Calculated properties

Task: estimate the r2SCAN+rVV10 result for CoPtNi2Al4 (I4/mmm) (remark: another spin order may be lower).
Answer: net magnetic moment 1.60 μB/formula unit

Q: What does optB86b-vdW give for NbW3Co8 (P-4m2) (remark: another spin order may be lower)?
A: The magnetic moment per formula unit is 2.35 μB.

Q: What does r2SCAN+D3 give for Nd3Ni13B2 (P6/mmm) (remark: in its own antiferromagnetic order; 4f moments left out)?
A: The net magnetic moment is 0.00 μB per formula unit.

Task: estimate the DFT-r2SCAN result for FeCo3Ni3 (R3m).
Answer: magnetic moment 10.13 μB/formula unit

Q: What does DFT-PBEsol give for CrVO4 (Cmmm) (remark: doubtful)?
A: The total spin moment is 3.00 μB per formula unit.

Q: What does DFT-r2SCAN give for Ag2Au2In (C2/c)?
A: The total magnetic moment is 0.00 μB/formula unit.

Task: estimate the DFT-HSE06 result for ZrSn2O6 (Cmmm).
Answer: net magnetic moment 0.00 μB per formula unit

Q: What does DFT-PBEsol give for K4CuP2 (R-3m) (remark: another spin order may be lower)?
A: The total magnetic moment per formula unit is 0.99 μB.

Task: estimate the DFT-r2SCAN result for ScIn3O6 (R3).
Answer: magnetic moment per formula unit 0.00 μB

Q: What does DFT-r2SCAN give for K2PaF7 (C2/c)?
A: The total spin moment per formula unit is 0.00 μB.

Q: What does DFT-r2SCAN give for NaLi3Mn2Br4Cl4 (Pm) (remark: another spin order may be lower)?
A: The net magnetic moment is 10.00 μB per formula unit.

Q: What does vdW-DF3-opt2 give for SiTe (R3m)?
A: The net moment per formula unit is 0.00 μB.

Task: estimate the r2SCAN+rVV10 result for CsCeTe4 (P4/nbm).
Answer: net moment 0.00 μB/formula unit

Q: What does DFT-r2SCAN give for RbAgS (I4/mmm)?
A: The total spin moment is 0.00 μB/formula unit.

Task: estimate the DFT-HSE06 result for CaMnSiCO6 (R3) (remark: another spin order may be lower).
Answer: magnetic moment per formula unit 5.0 μB

Task: estimate the DFT-PBE result for L10-ordered MnGa (remark: other calculations of this phase find no net moment).
Answer: net moment per formula unit 2.48 μB